Calculated properties

1. monoclinic Na2UHfSe4 (P2/m, #10): r2SCAN sizes of spin moments (with spin-orbit coupling, U) 2.36 μB
2. rhombohedral Sr3Th3PuN8 (R-3m, #166): r2SCAN sizes of spin moments (with spin-orbit coupling, Pu) 2.09 μB
3. tetragonal Rb2PuBr6 (P4/mnc, #128): r2SCAN+rVV10 sizes of spin moments (with spin-orbit coupling, Pu) 3.81 μB, net spin moment (with spin-orbit coupling) 3.88 μB per formula unit
4. monoclinic Na3Co2SbO6 (C2/m, #12): r2SCAN+U sizes of spin moments (with spin-orbit coupling, Co) 2.62 μB, net spin moment (with spin-orbit coupling) 5.99 μB per formula unit
5. rhombohedral TlV(SO4)2 (R-3, #148): r2SCAN+U sizes of spin moments (with spin-orbit coupling, V) 1.58 μB, net spin moment (with spin-orbit coupling) 2.00 μB per formula unit
6. triclinic Hg2ZnF8 (P-1, #2): r2SCAN+rVV10 sizes of spin moments (with spin-orbit coupling, Hg) 0.28 μB, sizes of spin moments (with spin-orbit coupling, F) 0.13 μB
7. trigonal SrCePd2Sb2 (P-3m1, #164): r2SCAN+rVV10 sizes of spin moments (with spin-orbit coupling, Ce) 0.89 μB, net spin moment (with spin-orbit coupling) 0.81 μB per formula unit
8. rhombohedral NaPu3Br8 (R-3m, #166): r2SCAN+rVV10 sizes of spin moments (with spin-orbit coupling, Pu) 5.14 μB, net spin moment (with spin-orbit coupling) 16.58 μB per formula unit
9. orthorhombic TlFeHfS3 (Cmcm, #63): r2SCAN sizes of spin moments (with spin-orbit coupling, Fe) 2.79 μB
10. monoclinic K3CrPu2S6 (C2/m, #12): r2SCAN sizes of spin moments (with spin-orbit coupling, Cr) 3.01 μB, sizes of spin moments (with spin-orbit coupling, Pu) 4.54 μB, net spin moment (with spin-orbit coupling) 12.71 μB per formula unit
11. hexagonal Hf6MnIn2 (P-62m, #189): r2SCAN sizes of spin moments (with spin-orbit coupling, Mn) 2.44 μB
12. orthorhombic WOTe7Cl5 (Pcca, #54): r2SCAN+rVV10 sizes of spin moments (with spin-orbit coupling, W) 0.29 μB
13. MnPt6Zn5 (Cmmm): r2SCAN sizes of spin moments (with spin-orbit coupling, Mn) 4.04 μB
14. triclinic Gd3Os2O10 (P-1, #2): r2SCAN sizes of spin moments (with spin-orbit coupling, Gd) 6.84 μB, sizes of spin moments (with spin-orbit coupling, Os) 0.47 μB
15. cubic TiNbVSn (F-43m, #216): r2SCAN sizes of spin moments (with spin-orbit coupling, Ti) 1.24 μB, sizes of spin moments (with spin-orbit coupling, Nb) 0.48 μB, sizes of spin moments (with spin-orbit coupling, V) 1.98 μB
16. Pd2MnSn (Fm-3m): r2SCAN sizes of spin moments (with spin-orbit coupling, Mn) 4.20 μB, net spin moment (with spin-orbit coupling) 4.36 μB per formula unit
17. Rb2Au2PuSe4 (C2/m): r2SCAN+rVV10 sizes of spin moments (with spin-orbit coupling, Pu) 4.16 μB
18. monoclinic Ag3ReBr6Cl2 (C2/m, #12): r2SCAN+rVV10 sizes of spin moments (with spin-orbit coupling, Re) 1.63 μB, net spin moment (with spin-orbit coupling) 1.95 μB per formula unit
19. monoclinic TlAg2RuBr8 (P2/m, #10): r2SCAN+rVV10 sizes of spin moments (with spin-orbit coupling, Ru) 0.46 μB
20. monoclinic Ba2PuO2(AsO4)2 (C2/m, #12): r2SCAN sizes of spin moments (with spin-orbit coupling, Pu) 1.54 μB, net spin moment (with spin-orbit coupling) 1.92 μB per formula unit
21. YAm3N4 (Cmmm): r2SCAN sizes of spin moments (with spin-orbit coupling, Am) 5.33 μB, sizes of spin moments (with spin-orbit coupling, N) 0.25 μB, net spin moment (with spin-orbit coupling) 17.47 μB per formula unit
22. orthorhombic Ni6RhPt5 (Immm, #71): r2SCAN sizes of spin moments (with spin-orbit coupling, Ni) 0.93 μB, sizes of spin moments (with spin-orbit coupling, Rh) 0.90 μB, sizes of spin moments (with spin-orbit coupling, Pt) 0.37 μB, net spin moment (with spin-orbit coupling) 7.83 μB per formula unit
23. Tl3BiPu3Se8 (R-3m): r2SCAN+rVV10 sizes of spin moments (with spin-orbit coupling, Pu) 4.43 μB
24. monoclinic K2YPuSe4 (P2/m, #10): r2SCAN+rVV10 sizes of spin moments (with spin-orbit coupling, Pu) 4.63 μB, net spin moment (with spin-orbit coupling) 4.85 μB per formula unit
25. monoclinic Fe2Ni2PdPt2 (C2/m, #12): r2SCAN sizes of spin moments (with spin-orbit coupling, Fe) 3.23 μB, sizes of spin moments (with spin-orbit coupling, Ni) 0.82 μB, sizes of spin moments (with spin-orbit coupling, Pd) 0.27 μB, sizes of spin moments (with spin-orbit coupling, Pt) 0.38 μB, net spin moment (with spin-orbit coupling) 8.73 μB per formula unit
26. Sr2NiIr (R3m): r2SCAN+rVV10 sizes of spin moments (with spin-orbit coupling, Ni) 0.19 μB
27. NaMnNpBr6 (P-31c): r2SCAN+U sizes of spin moments (with spin-orbit coupling, Mn) 4.57 μB, sizes of spin moments (with spin-orbit coupling, Np) 3.64 μB
28. monoclinic K3AcU2Te6 (C2/m, #12): r2SCAN+rVV10 sizes of spin moments (with spin-orbit coupling, U) 2.67 μB, net spin moment (with spin-orbit coupling) 5.79 μB per formula unit
29. CsBe2PuF8 (R32): r2SCAN sizes of spin moments (with spin-orbit coupling, Pu) 4.26 μB, net spin moment (with spin-orbit coupling) 4.88 μB per formula unit
30. monoclinic K3PaU2Te6 (C2/m, #12): r2SCAN+rVV10 sizes of spin moments (with spin-orbit coupling, Pa) 1.29 μB, sizes of spin moments (with spin-orbit coupling, U) 2.64 μB
31. trigonal TlCrSeO6 (P312, #149): r2SCAN sizes of spin moments (with spin-orbit coupling, Cr) 2.24 μB
32. tetragonal FeIn2Te4 (I-4, #82): r2SCAN+rVV10 sizes of spin moments (with spin-orbit coupling, Fe) 3.33 μB